First-principles data

| Compound | Space group | Theory | Remark | Total magnetic moment [μB/formula unit] |
|---|---|---|---|---|
| Hf3Ta3FeGa2 | P-62m | DFT-r2SCAN | - | 0.00 |
| LiCr2F6 | C2/c, monoclinic | DFT-r2SCAN | - | 7.00 |
| Mg2GdCu | I4/mmm, tetragonal | LDA+U | - | 0.00 |
| orthorhombic La2TiO5 | - | HSE06+D3 | - | 0.00 |
| SrLa2Ta2N6 | I4/mmm, tetragonal | DFT-r2SCAN | - | 0.00 |
| MgFe3C | Pm-3m, cubic | mBEEF | another spin order may be lower | 6.76 |
| L12 CrPt3 | Pm-3m | LAK | - | 3.33 |
| HfTaFeCoAs2 | Pmn21 | DFT-r2SCAN | - | 0.00 |
| Rb3CeNb2O8 | P-3m1 | r²SCAN+U | - | 1.00 |
| Na2LiBe3As3 | C2 | r²SCAN+rVV10 | - | 0.00 |
| Fe4Al3Si | P4/mmm | DFT (LDA) | other calculations of this phase find no net moment | 1.37 |
| ZrTa11Si24 | C2 | DFT-r2SCAN | - | 0.00 |
| Ge3N4 | P31c | DFT-r2SCAN | - | 0.00 |
| HfZrAl5Si | Imm2 | DFT-r2SCAN | - | 0.00 |
| HgZnS2 | Pna21, orthorhombic | r²SCAN+rVV10 | - | 0.00 |
| MnCoFe6Pt2Ni6 | Cm, monoclinic | HISS | another spin order may be lower | 30.66 |
| MnTiI5 | P2/c, monoclinic | r²SCAN+U+rVV10 | - | 0.00 |
| CaNiO3 | R-3, rhombohedral | r²SCAN+U | - | 0.00 |
| MnFeTa2O8 | Cm, monoclinic | LAK | another spin order may be lower | 8.74 |
| Fe2Pt3Ni | C2/m, monoclinic | DFT-PBEsol | another spin order may be lower | 7.67 |
| VSn3S7Se | P3m1, trigonal | HSE12s | another spin order may be lower | 1.00 |
| CaGaAlSe4 | I-4, tetragonal | DFT-r2SCAN | - | 0.00 |
| MnCoB | Ima2, orthorhombic | DFT-HSE06 | - | 4.96 |
| Y2AgAu2 | I4/mmm, tetragonal | DFT-r2SCAN | - | 0.00 |
| Nb3Co | Pm-3n, cubic | DFT-r2SCAN | the magnetic order is undecided | 0.00 |
| CrTi2NbN4 | C2/m, monoclinic | PBEsol+SOC | another spin order may be lower | 0.82 |
| Cr3Co2ZnO8 | R-3m | DFT-r2SCAN | another spin order may be lower | 2.00 |
| FeZnPb2O6 | R3, rhombohedral | DFT-PBEsol | other calculations of this phase find no net moment | 4.14 |
| CoFe | R-3m | DFT-PBEsol | - | 4.01 |
| Sc2Rh6P | Fm-3m, cubic | DFT-r2SCAN | - | 0.00 |
| Ge9Si | Imm2, orthorhombic | DFT-r2SCAN | - | 0.00 |
| Cs4CuCdSnAs | P21/m, monoclinic | DFT-r2SCAN | - | 0.00 |